Task: estimate the DFT-r2SCAN result for Tl4IrS4 (C2/m).
Answer: volume of the unit cell 418.9 Å³ and number of formula units Z 2

Q: What does RPBE give for zinc blende NbN?
A: The unit-cell volume is 109.5 Å³, the number of atoms in the cell is 8 and the volume per atom is 13.69 Å³.

Task: estimate the HSE06+D3 result for TlHgAuSe2 (P2/c).
Answer: cell volume V 262.0 Å³ and number of atoms in the cell 10

Task: estimate the DFT-r2SCAN result for La4Pt (P2/m).
Answer: volume of the unit cell (Z = 1) 179.5 Å³

Q: What does DFT-r2SCAN give for NbZnCd2In3 (C2/m)?
A: The cell volume V (14 atoms) is 305.9 Å³.

Q: What does PET-OMAD-S (machine-learned potential) give for C15 ZrMo2 (Fd-3m)?
A: The unit cell volume is 427.0 Å³ and the number of formula units Z is 8.

Task: estimate the SevenNet-0 (machine-learned potential) result for LaTlO3 (P63/mmc).
Answer: unit cell volume (10 atoms) 169.5 Å³

Q: What does DFT (LDA) give for Mg2AuIn (Fm-3m)?
A: The conventional cell volume is 298.8 Å³ and the number of atoms in the cell is 16.

Q: What does r2SCAN+U give for TmVO3 (Pnma)?
A: The volume of the conventional unit cell (Z = 4) is 217.8 Å³ and the volume per atom is 10.89 Å³.

Task: estimate the DFT-r2SCAN result for HfTiV (Imma).
Answer: unit cell volume (12 atoms) 218.2 Å³

Task: estimate the DFT-r2SCAN result for layered LiCoO2 (R-3m).
Answer: conventional cell volume (hexagonal axes) 95.28 Å³, number of formula units Z 3 and volume per atom 7.940 Å³

Task: estimate the DFT-r2SCAN result for Zn4Se2TeS (Fmm2).
Answer: unit-cell volume (32 atoms) 743.1 Å³

Task: estimate the DFT-HSE06 result for Pb3SiGe8 (P1).
Answer: conventional cell volume 319.7 Å³ and number of atoms in the cell 12

Task: estimate the DFT-PBEsol result for La4Pd4Zn3Sn (Pm).
Answer: unit cell volume (12 atoms) 256.6 Å³ and volume per atom 21.38 Å³

Task: estimate the DFT-r2SCAN result for RuWCN (P63mc).
Answer: unit cell volume 84.32 Å³ and number of atoms in the cell 8

Task: estimate the DFT-PBEsol result for In2BSb3 (Imm2).
Answer: unit cell volume (Z = 2) 337.2 Å³